Crystal; Symmetry; Theory; Result
anti-CdCl2-type Cs2O; -; MS2; volume of the conventional unit cell (hexagonal axes, 9 atoms) 315.1 Å³
orthorhombic hafnium zirconium titanium oxide (HfZr2TiO8); No. 25; DFT (PBE); cell volume V (12 atoms) 134.0 Å³
tetragonal CdCuLiSiSe4; No. 82; r2SCAN+rVV10; unit cell volume (Z = 2) 363.0 Å³
cubic molybdenum tin oxide (MoSnO4); No. 198; DFT (PBEsol); unit cell volume (Z = 4) 384.9 Å³